DFT-r2SCAN run on MnCo4Ga5 (#123) finished: 4p orbital population per Ga atom (occupied states) = 2.4, occupied Ga 4p band center relative to the Fermi level = -4.54 eV
r²SCAN+rVV10 run on C2H6N8O4 (#2) finished: 2p orbital population per N atom (occupied states) = 2.9, nitrogen 2p band centre (filled states only, valence band top at zero) = -5.39 eV
DFT-r2SCAN run on TiCuGa (Imma) finished: 4p orbital population per Ga atom (occupied states) = 2.8, occupied Ga 4p band center relative to the Fermi level = -3.66 eV
DFT-r2SCAN run on La3Ga2Al (#123) finished: 4p orbital population per Ga atom (occupied states) = 1.9, occupied Ga 4p band center relative to the Fermi level = -1.41 eV, 3p orbital population per Al atom (occupied states) = 1.9, occupied Al 3p band center relative to the Fermi level = -1.43 eV
DFT-r2SCAN run on ZrCrGe (Pnma) finished: 4p orbital population per Ge atom (occupied states) = 3.2, occupied Ge 4p band center relative to the Fermi level = -3.05 eV
DFT-r2SCAN run on ScFeC2 (#129) finished: 3d orbital population per Sc atom (occupied states) = 1.8, occupied Sc 3d band center relative to the Fermi level = -3.27 eV, 3d orbital population per Fe atom (occupied states) = 6.7, occupied Fe 3d band center relative to the Fermi level = -2.65 eV, 2p orbital population per C atom (occupied states) = 3.3, occupied C 2p band center relative to the Fermi level = -5.12 eV
DFT-r2SCAN run on K2Pt(CN)4Br2 (P21/c) finished: 3p orbital population per K atom (occupied states) = 6.0, potassium 3p band centre (filled states only, valence band top at zero) = -11.41 eV, 5d orbital population per Pt atom (occupied states) = 8.2, platinum 5d band centre (filled states only, valence band top at zero) = -4.32 eV, 2p orbital population per C atom (occupied states) = 2.6, carbon 2p band centre (filled states only, valence band top at zero) = -3.34 eV
r²SCAN+U run on MgCrO3 (P-1) finished: 3d orbital population per Cr atom (occupied states) = 3.9, chromium 3d band centre (filled states only, valence band top at zero) = -3.34 eV, 2p orbital population per O atom (occupied states) = 5.1, oxygen 2p band centre (filled states only, valence band top at zero) = -3.38 eV
DFT-r2SCAN run on Ca2MnRh4Sb3 (#115) finished: 5p orbital population per Sb atom (occupied states) = 3.6, occupied Sb 5p band center relative to the Fermi level = -3.93 eV
DFT-r2SCAN run on Ca3Ga2 (P4/mbm) finished: 4s orbital population per Ga atom (occupied states) = 1.6, occupied Ga 4s band center relative to the Fermi level = -5.78 eV, 4p orbital population per Ga atom (occupied states) = 3.1, occupied Ga 4p band center relative to the Fermi level = -1.32 eV
DFT-r2SCAN run on Bi2RuO5 (#14) finished: 2p orbital population per O atom (occupied states) = 4.9, oxygen 2p band centre (filled states only, valence band top at zero) = -4.31 eV
DFT-r2SCAN run on MnFe5Ge3 (#162) finished: 3d orbital population per Mn atom (occupied states) = 5.7, occupied Mn 3d band center relative to the Fermi level = -2.93 eV, 3d orbital population per Fe atom (occupied states) = 6.9, occupied Fe 3d band center relative to the Fermi level = -2.66 eV, 4s orbital population per Ge atom (occupied states) = 1.5, occupied Ge 4s band center relative to the Fermi level = -9.93 eV
r²SCAN+rVV10 run on C38H30Cl2O2P2Ru (#2) finished: 3p orbital population per P atom (occupied states) = 2.6, phosphorus 3p band centre (filled states only, valence band top at zero) = -4.54 eV, 2p orbital population per O atom (occupied states) = 4.4, oxygen 2p band centre (filled states only, valence band top at zero) = -7.07 eV, 3p orbital population per Cl atom (occupied states) = 5.5, chlorine 3p band centre (filled states only, valence band top at zero) = -2.01 eV
DFT-r2SCAN run on Ag2HgSiSe2S2 (#42) finished: 4d orbital population per Ag atom (occupied states) = 9.8, silver 4d band centre (filled states only, valence band top at zero) = -3.32 eV, 5d orbital population per Hg atom (occupied states) = 10, mercury 5d band centre (filled states only, valence band top at zero) = -6.92 eV, 3p orbital population per Si atom (occupied states) = 2.2, 4p orbital population per Se atom (occupied states) = 4.7
DFT-r2SCAN run on Cs2In7Bi (#115) finished: 5p orbital population per Cs atom (occupied states) = 5.9, occupied Cs 5p band center relative to the Fermi level = -9.50 eV, 5s orbital population per In atom (occupied states) = 1.2, occupied In 5s band center relative to the Fermi level = -5.17 eV, 5p orbital population per In atom (occupied states) = 2.0, occupied In 5p band center relative to the Fermi level = -2.53 eV
DFT-r2SCAN run on Be4WO7 (#216) finished: 5d orbital population per W atom (occupied states) = 3.0, tungsten 5d band centre (filled states only, valence band top at zero) = -4.63 eV, 2p orbital population per O atom (occupied states) = 4.9, oxygen 2p band centre (filled states only, valence band top at zero) = -2.93 eV